With LDA, we obtain for H2 S1 Se3 V2 in Pm, no. 6 (remark: doubtful: it includes the strain energy of another functional's geometry) an energy of mixing from VSe2H and VS2H in the R3m structure of -0.265 meV/atom.